First-principles data

[r2SCAN] SrAuIn2 (P2_1/m): states at Fermi level with spin-orbit coupling = 0.39 per eV per atom
[r2SCAN] Sc3PtN (Pm-3m): states at Fermi level with spin-orbit coupling = 0.61 per eV per atom, cohesive energy with spin-orbit coupling = 5.80 eV/atom
[r2SCAN] ZrTaB3 (Cmcm): states at Fermi level with spin-orbit coupling = 0.14 per eV per atom, cohesive energy with spin-orbit coupling = 7.30 eV/atom
[r2SCAN+rVV10] Y8GeSb5 (I-4): states at Fermi level with spin-orbit coupling = 0.59 per eV per atom
[r2SCAN] Ca11Au4In9 (Cmmm): states at Fermi level with spin-orbit coupling = 0.41 per eV per atom
[r2SCAN+rVV10] Cu3SbTe4 (Pmn2_1): states at Fermi level with spin-orbit coupling = 0.35 per eV per atom
[r2SCAN] ordered Ta0.0625Nb0.9375 (Cmmm): states at Fermi level with spin-orbit coupling = 1.37 per eV per atom, cohesive energy with spin-orbit coupling = 6.43 eV/atom
[r2SCAN+rVV10] BaAu2Bi4 (P4_2/mnm): states at Fermi level with spin-orbit coupling = 0.44 per eV per atom